Computed values

Task: estimate the r²SCAN result for ordered NbW1.5Mo1.5 (Immm).
Answer: E_hull 28 meV atom⁻¹, atomisation energy per atom 6.78 eV per atom, total density of states (TDOS) at E_F 0.42 per eV per atom, bare electronic specific heat coefficient γ 3.96 mJ/(mol K²), theoretical density 13.08 g/cm3 and E_form (SOC) -0.061 eV per atom

Task: estimate the r²SCAN+rVV10 result for Np2RbS6 (Immm).
Answer: E_hull 0.0 meV atom⁻¹, atomisation energy per atom 4.80 eV per atom, total density of states (TDOS) at E_F 0.49 per eV per atom, bare electronic specific heat coefficient γ 10.44 mJ/(mol K²), theoretical density 5.48 g/cm3 and E_form (SOC) -1.519 eV per atom

Task: estimate the r²SCAN result for La2Sr2O5 (Cmce).
Answer: phonon contribution to the entropy (T = 50 K) 20.7 J/(mol K), phonon contribution to the entropy (T = 100 K) 74.7 J/(mol K), phonon contribution to the entropy (T = 200 K) 174.6 J/(mol K), phonon contribution to the entropy (T = 298 K) 249.3 J/(mol K), phonon contribution to the entropy (T = 600 K) 396.0 J/(mol K) and phonon contribution to the entropy (T = 1000 K) 508.5 J/(mol K)

Q: What does r²SCAN give for TaZrC2 (P4/mmm)?
A: The E_hull is 49 meV atom⁻¹, the atomisation energy per atom is 8.07 eV per atom, the total density of states (TDOS) at E_F is 0.27 per eV per atom, the bare electronic specific heat coefficient γ is 2.56 mJ/(mol K²), the theoretical density is 10.27 g/cm3 and the E_form (SOC) is -0.844 eV per atom.

Task: estimate the PBEsol result for CaSO4 (I4_1/amd).
Answer: entropy at 298.15 K 102.00 J/(mol K)
When CaSO4 (Cmcm) is measured, the standard entropy is 106.7 J/(mol K) (298 K, insoluble form).

Task: estimate the r²SCAN result for InZn5Zr6 (Immm).
Answer: E_hull 41 meV atom⁻¹, atomisation energy per atom 3.96 eV per atom, total density of states (TDOS) at E_F 0.51 per eV per atom, bare electronic specific heat coefficient γ 14.5 mJ/(mol K²) and theoretical density 7.19 g/cm3

Task: estimate the PBEsol+DMFT result for Ni4Rh3 (I4/mmm).
Answer: electronic specific heat coefficient C_el/T 61.593 mJ/(mol K²)

Q: What does r²SCAN give for Ni17Y2 (P6_3/mmc)?
A: The E_hull is 12 meV atom⁻¹, the atomisation energy per atom is 4.77 eV per atom, the total density of states (TDOS) at E_F is 0.98 per eV per atom, the bare electronic specific heat coefficient γ is 44.1 mJ/(mol K²) and the theoretical density is 8.39 g/cm3.
Experiment gives it a density of 8.126 g/cm³ (from lattice constants).

Q: What does r²SCAN give for IrFe8Zr3 (R3m)?
A: The E_hull is 57 meV atom⁻¹, the atomisation energy per atom is 5.34 eV per atom, the total density of states (TDOS) at E_F is 0.72 per eV per atom, the bare electronic specific heat coefficient γ is 20.5 mJ/(mol K²), the theoretical density is 8.84 g/cm3 and the E_form (SOC) is -0.217 eV per atom.

Task: estimate the r²SCAN+rVV10 result for Bi2S3 (R-3c).
Answer: phonon contribution to the entropy (T = 50 K) 39.5 J/(mol K), phonon contribution to the entropy (T = 100 K) 88.0 J/(mol K), phonon contribution to the entropy (T = 200 K) 158.5 J/(mol K), phonon contribution to the entropy (T = 298 K) 204.5 J/(mol K), phonon contribution to the entropy (T = 600 K) 289.5 J/(mol K) and phonon contribution to the entropy (T = 1000 K) 353.0 J/(mol K)
Experiment gives Bi2S3 (bismuthinite, Pnma) a standard entropy of 200.4 J/(mol K) (298 K).

Q: What does PBEsol+DMFT give for IrRuVSi3 (Pmm2) (remark: doubtful: differences from other cells or methods may come from unequal k-meshes, smearings or other settings)?
A: The electronic specific heat coefficient C_el/T is 9.942 mJ/(mol K²).

Q: What does PET-MAD, harmonic, at constant volume, on a structure that the potential relaxed and DFT didn't give for Ga3Ca3As4 (P2/m)?
A: The MLIP harmonic C_V(298 K) is 237 J/(mol K).

Task: estimate the r²SCAN result for InPt6Ba2Ge (C2/m).
Answer: E_hull 44 meV atom⁻¹, atomisation energy per atom 5.17 eV per atom, total density of states (TDOS) at E_F 0.33 per eV per atom, bare electronic specific heat coefficient γ 7.7 mJ/(mol K²), theoretical density 11.8 g/cm3 and E_form (SOC) -0.682 eV per atom

Q: What does r²SCAN give for HfB12 (Fm-3m)?
A: The phonon contribution to the entropy (T = 50 K) is 9 J/(mol K), the phonon contribution to the entropy (T = 100 K) is 29 J/(mol K), the phonon contribution to the entropy (T = 200 K) is 77 J/(mol K), the phonon contribution to the entropy (T = 298 K) is 130 J/(mol K), the phonon contribution to the entropy (T = 600 K) is 281 J/(mol K) and the phonon contribution to the entropy (T = 1000 K) is 425 J/(mol K).

Task: estimate the r²SCAN result for Ag3Mg (P6_3/mmc).
Answer: E_hull 0.0 meV atom⁻¹, atomisation energy per atom 2.71 eV per atom, total density of states (TDOS) at E_F 0.24 per eV per atom, bare electronic specific heat coefficient γ 2.28 mJ/(mol K²) and theoretical density 8.27 g/cm3

Q: What does r²SCAN give for Sc5Ni4Si6 (Immm)?
A: The E_hull is 5 meV atom⁻¹, the atomisation energy per atom is 5.33 eV per atom, the total density of states (TDOS) at E_F is 0.27 per eV per atom, the bare electronic specific heat coefficient γ is 9.6 mJ/(mol K²) and the theoretical density is 4.57 g/cm3.

Task: estimate the PBEsol+DMFT result for VFeNi2 (P4/mmm).
Answer: electronic specific heat coefficient C_el/T 20.840 mJ/(mol K²)

Task: estimate the r²SCAN+rVV10 result for AcPbO (P4/nmm).
Answer: E_hull 0.0 meV atom⁻¹, atomisation energy per atom 5.60 eV per atom, total density of states (TDOS) at E_F 0.20 per eV per atom, bare electronic specific heat coefficient γ 1.41 mJ/(mol K²), theoretical density 9.61 g/cm3 and E_form (SOC) -2.356 eV per atom

Q: What does r²SCAN give for Ba12PtAu6 (R-3)?
A: The E_hull is 21 meV atom⁻¹, the atomisation energy per atom is 3.29 eV per atom, the total density of states (TDOS) at E_F is 0.78 per eV per atom, the bare electronic specific heat coefficient γ is 35.1 mJ/(mol K²), the theoretical density is 6.08 g/cm3 and the E_form (SOC) is -0.612 eV per atom.

Q: What does PBEsol+DMFT give for Pd3Au3In2 (Pmmm)?
A: The electronic specific heat coefficient C_el/T is 5.344 mJ/(mol K²).

Q: What does r²SCAN, harmonic, at constant volume give for Ba2Sn2Bi (Cmmm)?
A: The harmonic vibrational heat capacity at 298 K calculated with r2SCAN is 123.0 J/(mol K).

Q: What does r²SCAN give for GaZrAu2 (I4/mmm)?
A: The E_hull is 90 meV atom⁻¹, the atomisation energy per atom is 4.31 eV per atom, the total density of states (TDOS) at E_F is 0.46 per eV per atom, the bare electronic specific heat coefficient γ is 4.28 mJ/(mol K²), the theoretical density is 12.68 g/cm3 and the E_form (SOC) is -0.486 eV per atom.

Task: estimate the r²SCAN result for GaZnFe2 (P4/mmm).
Answer: E_hull 22 meV atom⁻¹, atomisation energy per atom 3.48 eV per atom, total density of states (TDOS) at E_F 0.52 per eV per atom, bare electronic specific heat coefficient γ 4.88 mJ/(mol K²) and theoretical density 8.02 g/cm3

Q: What does r²SCAN give for Mo6V5Hf (Immm)?
A: The E_hull is 86 meV atom⁻¹, the atomisation energy per atom is 5.35 eV per atom, the total density of states (TDOS) at E_F is 0.84 per eV per atom, the bare electronic specific heat coefficient γ is 23.6 mJ/(mol K²), the theoretical density is 9.37 g/cm3 and the E_form (SOC) is -0.057 eV per atom.